[r2SCAN+SOC] Sc2Te (I4/mmm, No. 139): mean atomic volume = 23 Å³/atom
[r2SCAN+U] Er8WMo7O24 (P-1, No. 2): mean atomic volume = 12 Å³/atom